Within r²SCAN+rVV10, ScTe2 (C2/m) is found to have a K/G of 2.37, a longitudinal speed of sound of 3.92 km s⁻¹, a shear wave velocity of 2.04 km s⁻¹, an average sound velocity of 2.28 km s⁻¹, a Debye temperature of 228 K and a minimum lattice thermal conductivity κ_min of 0.50 W/(m K). Within r2SCAN, Cr2O8RbSc (P-3m1) is found to have a K/G of 1.62, a longitudinal speed of sound of 4.58 km s⁻¹, a shear wave velocity of 2.67 km s⁻¹, an average sound velocity of 2.96 km s⁻¹, a Debye temperature of 342 K and a minimum lattice thermal conductivity κ_min of 0.83 W/(m K).